Computed values

* YNb2Ge2 (space group I4/mmm, no. 139): DFT (PBEsol) (remark: doubtful) Drude plasma energy (along c) 2.995 eV
* SrYAl3O7 (space group Cmm2, no. 35), valence-band holes: HSE06 + SOC (remark: The holes are so heavy that they may hop rather than move in bands, which the calculation assumes) Seebeck coefficient at 600 K (doping 1e+18 per cm³) 778 μV/K, Seebeck coefficient at 600 K (doping 1e+19 per cm³) 580 μV/K, Seebeck coefficient at 600 K (doping 1e+20 per cm³) 382 μV/K, Seebeck coefficient at 600 K (doping 1e+21 per cm³) 191 μV/K
* AgAl5Se8 (101) (space group P-42m, no. 111), outermost layer Se, subsurface Se and 2 Al: r2SCAN+rVV10 surface energy 0.68 J/m2
* monoclinic ZrO2 (space group P2_1/c, no. 14), Cl at the O position, site 4e, (x, y, z) = (0.43, 0.17, 0.66), μ limit with the lowest defect E_form: r2SCAN with HSE06 band edges (remark: further charges may be stable) formation energy with Fermi level in mid gap 0.64 eV
* monoclinic SrAl2O4, 300 K: DFT (r2SCAN) lattice thermal conductivity 2.7 W/(m K), isotopically pure lattice thermal conductivity 2.7 W/(m K), lattice thermal conductivity in 100 nm grains 2.1 W/(m K), lattice thermal diffusivity 1.3 mm²/s, isochoric heat capacity 2.11 MJ/(m³ K), heat capacity weighted anharmonic linewidth percent of frequency 2.2
* Nb2Co3Ni3 (space group C222, no. 21): DFT (PBEsol) magnetic moment 0.24 μB/atom
* C8H20AgBiI5N (space group P-1, no. 2): r2SCAN+rVV10 nearest neighbours (C–H) 1.09 Å, nearest neighbours (C–N) 1.51 Å, nearest neighbours (Ag–I) 2.82 Å, nearest neighbours (Bi–I) 2.90 Å
* LaZn2Sn2 (space group I4/mmm, no. 139): DFT (r2SCAN) wavelength (dip in reflectance) 460 nm, reflectance (dip in reflectance) 59 %
* LiCaPb (space group P-6m2, no. 187): PBEsol + SOC resistivity at 300 K 76.0 μΩ cm
* β-SrNH, valence-band holes: HSE06 + SOC Seebeck coefficient at 300 K (doping 1e+18 per cm³) 514 μV/K, Seebeck coefficient at 300 K (doping 1e+19 per cm³) 321 μV/K, Seebeck coefficient at 300 K (doping 1e+20 per cm³) 160 μV/K, Seebeck coefficient at 300 K (doping 1e+21 per cm³) 75 μV/K
* Sr3Ru2O9 (space group P-1): DFT (r2SCAN) nearest neighbours (Ru–O) 1.77 Å, nearest neighbours (Sr–O) 2.43 Å
* L1₂-ordered Pt3Ag, Nb at the Pt position, substituted fraction x = 1/24: DFT (r2SCAN) lattice constant a 3.974 Å, mean distance from the doped site to its 12 nearest neighbours 2.782 Å, change in volume per atom 0.485 %